Co3 Si2 (R-3m), using the Co<sub>3</sub>Ge<sub>2</sub> cell parameters; r²SCAN; average nearest-neighbor distance: 2.366 Å; mean first-shell distance at the Si site: 2.435 Å
La<sub>2</sub>Zr<sub>2</sub>O<sub>7</sub>(110) [Fd-3m]/NdScO<sub>3</sub>(100) [Pnma] junction; r²SCAN+rVV10; work of separation: 1.15 J/m2; minimum distance across the interface d<sub>min</sub>: 2.15 Å; interfacial dipole shift: -0.21 eV
tetragonal lead(II) oxide; r²SCAN+rVV10; DOS effective mass m<sub>d</sub>* of the conduction band: 0.53 m₀; effective DOS N<sub>c</sub> (T = 300 K): 9.8e+18 cm⁻³; energy of the next conduction band above the lowest one: 0.00 eV; effective mass (holes): 2.0 m₀; valence-band density-of-states effective mass: 4.2 m₀; valence band effective density of states N<sub>v</sub> at 300 K: 2.2e+20 cm⁻³
ordered LaGa<sub>0.5</sub>Al<sub>0.5</sub> (P4/mmm); r²SCAN; ε<sub>2</sub>^inter(3 eV): 10; ε<sub>2</sub>^inter(5 eV): 6.0
Sc7Zr2 (P-31m); r²SCAN; electronic DOS at the Fermi energy: 1.16 per eV per atom
Ag1 La2 Pt1 (P4/mmm); r²SCAN; electronic DOS at the Fermi energy: 1.01 per eV per atom
a-Al<sub>2</sub>O<sub>3</sub>–crystalline Cu<sub>3</sub>Ru interface, interfacial oxygen 4.5 nm⁻²; r²SCAN (remark: a learned potential made the glass); work function of the separated electrode: 5.903 eV; work of separation W<sub>sep</sub> without relaxation: 2.305 J/m2
Ni3 Sn2 Zr2 (R3m); r²SCAN; ε<sub>1</sub> at 633 nm: 11; imaginary permittivity ε″ at 633 nm: 17
Mg1 Pd1 Zn6 (C2/m); r²SCAN; width of the energy range where the principal components of Re ε differ in sign: 0.00 eV; average interband ε₂ between 800 and 2500 nm: 44
Co1 Mo1 Ta2 (Fm-3m); r²SCAN; absorption cross section per particle volume (C<sub>abs</sub>/V) for a small sphere immersed in water, 400 to 700 nm: 8.2 μm²/μm³; absorption cross section per particle volume (C<sub>abs</sub>/V) for a small sphere immersed in water, 700 to 1350 nm: 3.3 μm²/μm³
GdYO2Te (I4mm); r²SCAN; electric field gradient V<sub>zz</sub> at O: 0.75 ×10²¹ V/m²; oxygen electric field gradient (EFG) asymmetry parameter: 0.33; absolute value of eQV_zz/h at the oxygen nucleus: 0.463 MHz; highest O NQR frequency: 0.136 MHz; electric field gradient V<sub>zz</sub> at Te: -2.23 ×10²¹ V/m²; tellurium electric field gradient (EFG) asymmetry parameter: 0.00
Ag1 Cs1 S3 Th1 (Cmcm); r²SCAN + spin-orbit coupling; r2SCAN+SOC band gap: 2.82 eV
Ba1 Mn1 O8 P2 (P-3); r²SCAN+U; mean local plus induced spin moment per Mn atom: 3 Bohr magnetons
Hf5Si3 on Si(001), with segregated Cl; r²SCAN with HSE06 band edges (remark: this method failed its lab check); φ<sub>Bn</sub>: 0.28 eV; φ<sub>Bp</sub>: 0.84 eV
Ge2 Ni3 Sr2 (Pmma); r²SCAN; formation energy from the elements: -0.4 eV atom⁻¹
C<sub>12</sub>H<sub>10</sub>Br<sub>4</sub>Hg<sub>2</sub>N<sub>4</sub> (P-1); r²SCAN+rVV10; formation energy relative to the convex hull: 279 meV atom⁻¹; E<sub>coh</sub>: 4.50 eV atom⁻¹; calculated density: 3.56 g/cm³; heat of formation with spin-orbit effects included: -0.050 eV atom⁻¹
C20H14CuN10O14S4 (P-1); r²SCAN+rVV10; number of electrons in occupied 3d states per Cu atom: 9.2; normalized first moment of the occupied Cu 3d projected density of states about the VBM: -2.02 eV; number of electrons in occupied 2p states per C atom: 2.5; normalized first moment of the occupied C 2p projected density of states about the VBM: -5.30 eV; number of electrons in occupied 2p states per O atom: 4.4; normalized first moment of the occupied O 2p projected density of states about the VBM: -3.88 eV
F-43m CdS(110) on P63/mmc MoSe2(0001); r²SCAN+rVV10 with HSE06 band edges; valence band offset ΔE<sub>v</sub> (positive if lower in MoSe<sub>2</sub>): -1.05 eV; conduction band offset ΔE<sub>c</sub> (positive if lower in MoSe<sub>2</sub>): -0.34 eV
NaLiPbSe2 (C2/m); r²SCAN+rVV10; average Bader volume of Na: 10.2 Å^3; average Bader volume of Li: 3.5 Å^3; average Bader volume of Pb: 30.1 Å^3; average Bader volume of Se: 41.1 Å^3
Pb3 S1 Se3 Zn1 (Cm); rSCAN; calculated VBM–CBM gap: 1.4 eV
Ba2 Be1 In2 Se6 (010) surface (Cc); r²SCAN+rVV10; surface formation energy: 0.5 J/m2
ordered Hf<sub>0.5</sub>Ti<sub>0.5</sub>IrPt<sub>2</sub> (I4/mmm); r²SCAN; magnetic moment per atom: 0.0 μB/atom
α-sodium azide; r²SCAN shifted to the HSE06 gap; calculated absorption threshold measured from the band-gap energy: 0.67 eV; direct absorption onset at α = 10 μm⁻¹: 6.14 eV; α<sub>direct</sub> at λ = 589 nm: 0.00 per μm; ideal solar cell efficiency for a 0.5 μm thick absorber with direct absorption only: 0.0 %
NaLuS<sub>2</sub>(10-14) [R-3m]/SnO(001) [P4/nmm] junction; r²SCAN+rVV10; work of separation: 0.53 J/m2; minimum distance across the interface d<sub>min</sub>: 3.20 Å; interfacial dipole shift: 0.17 eV
Cs<sub>2</sub>ReF<sub>6</sub> (cesium hexafluororhenate(IV)) (Fm-3m); r²SCAN; formation energy from the elements: -2.8 eV atom⁻¹
Co1 F4 Fr1 O2 Ta1 (C2); r²SCAN+U; hole effective mass perpendicular to the bc plane: 5.3 m₀
rock-salt indium monoselenide (Fm-3m), under biaxial strain of +2.25% in the (001) plane, other dimensions fixed; HSE; frequency of the lowest Γ-point optical mode (negative values denote imaginary frequencies): 56.71 cm^-1
Br6 Na5 Tl1 (C2/m); r²SCAN+rVV10; average Bader volume of Na: 9.8 Å^3; average Bader volume of Tl: 30.3 Å^3; average Bader volume of Br: 42.0 Å^3
Ba1 Dy2 Mn1 O5 (Pnma), evaluated at temperature T = 600 K; r²SCAN+U; phonon thermal conductivity (κ<sub>ph</sub>): 1.9 W/(m·K); lattice thermal conductivity κ<sub>pure</sub> of isotopically pure material: 1.9 W/(m·K); κ<sub>L</sub> at 100 nm grain size: 1.7 W/(m·K); lattice thermal diffusivity α<sub>L</sub>: 0.68 mm²/s; isochoric volumetric heat capacity: 2.80 MJ/(m³ K); heat-capacity-weighted anharmonic linewidth-to-frequency ratio in percent: 6.6
C<sub>2</sub>H<sub>6</sub>Ca (P2<sub>1</sub>/c); LDA; calculated VBM–CBM gap: 3.0 eV
ordered Sc<sub>2</sub>In<sub>0.5</sub>Al<sub>0.5</sub>N (P-6m2); r²SCAN; electric field gradient V<sub>zz</sub> at In: -28.7 ×10²¹ V/m²; indium electric field gradient (EFG) asymmetry parameter: 0.00; absolute value of eQV_zz/h at the indium nucleus: 535 MHz; highest In NQR frequency: 89.2 MHz; electric field gradient V<sub>zz</sub> at Al: -5.43 ×10²¹ V/m²; aluminum electric field gradient (EFG) asymmetry parameter: 0.00
V2SiO4 (Fd-3m), temperature: 300; r²SCAN+U (remark: without scattering by spins); lattice thermal conductivity along the most conductive direction at 300 K (BTE, r2SCAN+U): 35.87 W/(m·K); average lattice thermal conductivity of the isotopically pure crystal at 300 K (BTE, r2SCAN+U): 35.94 W/(m·K); κ<sub>L</sub> along a at 300 K (BTE, r2SCAN+U): 35.87 W/(m·K); κ<sub>lat</sub>,b (300 K, BTE, r²SCAN+U): 35.87 W/(m·K); phonon thermal conductivity in the c direction at 300 K from the BTE with r2SCAN+U force constants: 35.87 W/(m·K)